Calculated properties

According to r²SCAN, a random solid solution of Cu3Sb0.875As0.125S4 (space group I-42m) (remark: The semilocal gap was 0.15 eV narrower at other k-points than at the end members' valleys, so the gap is too wide by about that) has an E_form of -0.31 eV per atom.

At the r²SCAN level, MgAg8Cd3In4 (space group Pm-3m) shows an E_form of -0.06 eV per atom.

According to r²SCAN, MgCoNi (space group Amm2) has an E_form of -0.07 eV per atom.

At the GGA-PBEsol level, CaPb4S5 (space group I4/m) shows an E_form of -0.89 eV per atom.

According to r²SCAN, AuBO2 (space group Pnma) has an E_form of -1.41 eV per atom.

At the r²SCAN level, UPuFeRu (space group F-43m) shows an E_form of -0.15 eV per atom.

At the r2SCAN+rVV10 level, C6H34B20N2O2 (space group P-1) shows an E_form of -0.22 eV per atom.

According to r²SCAN, Ga2HfTaN5 (space group Pca21) has an E_form of -1.06 eV per atom.

According to r²SCAN, YRuPd2Ga4 (space group R-3m) has an E_form of -0.62 eV per atom.

At the r2SCAN+U+rVV10 level, Sn2VF8 (space group C2/m) shows an E_form of -2.69 eV per atom.

At the PET-OMat-S (machine-learned potential) level, RhNi3 (space group I4/mmm) shows an E_form of 0.02 eV per atom.

At the DFT-LDA level, Ir3P3I5Cl (space group P31m) shows an E_form of -0.58 eV per atom.

At the r²SCAN level, ZrFe3B2 (space group P6/mmm) shows an E_form of -0.31 eV per atom.

At the LAK level, Hg4SeSPo2 (space group I-4) shows an E_form of 0.00 eV per atom.

According to r²SCAN, Ca4MgAg3 (space group P4/mmm) has an E_form of -0.20 eV per atom.

At the r2SCAN+rVV10 level, zircon-type neodymium vanadate shows an E_form of -3.29 eV per atom.

According to r2SCAN+SOC, TiHfCN (space group Pmm2) has an E_form of -0.91 eV per atom.

At the GGA-PBEsol level, TaZrMn4 (space group F-43m) shows an E_form of -0.22 eV per atom.

According to PET-OMAD-S+D3(BJ) (machine-learned potential), Ag2HgSnS3Se (space group Cm) has an E_form of -0.24 eV per atom.

According to SevenNet-0 (machine-learned potential), Rb2ZnF2I2 (space group I4/mmm) has an E_form of -1.82 eV per atom.

According to GGA-PBEsol, Li2CdSnSe4 (space group I-42m) has an E_form of -0.76 eV per atom.

According to WC, Ti2Nb3MoC4 (space group P3m1) (remark: doubtful: it includes the strain energy of another functional's geometry) has an E_form of -0.42 eV per atom.

According to r2SCAN+rVV10, Sr2La4Sb3O2 (space group I4/mmm) has an E_form of -2.00 eV per atom.

At the r²SCAN level, MnCoPt6 (space group P4/mmm) shows an E_form of -0.32 eV per atom.